Calculated properties

1. AlCOY (R-3m): r²SCAN+D3(BJ)-ATM unit cell volume (hexagonal axes) 318.4 Å³, number of formula units Z 6
2. Fe<sub>4</sub>MgSi<sub>2</sub>V (P4/mmm): r²SCAN unit cell volume (Z = 1) 88.00 Å³, volume per atom 11.00 Å³
3. wurtzite gallium(III) phosphide (P6<sub>3</sub>mc): PBEsol+D3(BJ) unit-cell volume (Z = 2) 80.43 Å³, volume per atom 20.11 Å³
4. Pb<sub>3</sub>Sb<sub>8</sub> (R-3m): DFT-LDA unit cell volume (hexagonal axes) 985.7 Å³, number of formula units Z 3, volume per atom 29.87 Å³
5. ordered Sc<sub>3</sub>Ta<sub>0.5</sub>Nb<sub>0.5</sub>O (Fm-3m): HSE unit cell volume 695.6 Å³, number of atoms in the cell 40
6. As<sub>2</sub>CaRu<sub>2</sub> (I4/mmm): TPSS unit cell volume 181.7 Å³, number of formula units Z 2, volume per atom 18.17 Å³
7. NiPbSn<sub>3</sub> (C222<sub>1</sub>): GGA-PBEsol unit cell volume 483.2 Å³, number of formula units Z 4
8. ordered PbGeS<sub>0.5</sub>Se<sub>1.5</sub> (Cmmm): GGA-PBEsol unit cell volume 393.8 Å³, number of atoms in the cell 16, volume per atom 24.62 Å³